According to r2SCAN+U, Cs2FeO(AsO4) [C222_1] has a magnetic moment of 0.00 μB/formula unit.